Simulation summary

According to PBE, LuOF (space group R-3m, #166) has a calculated band gap of 5.02 eV.

When Cr3B4 (Immm) is measured, the band gap is 0 eV (metallic, no gap). At the PBE level, the chromium boride Cr3B4 (space group Immm, #71) shows a calculated band gap of 0.00 eV.